Q: What does PBEsol give for Rh [R-3m]?
A: The unit-cell volume (hexagonal axes, 9 atoms) is 121.7 Å³ and the volume per atom is 13.53 Å³.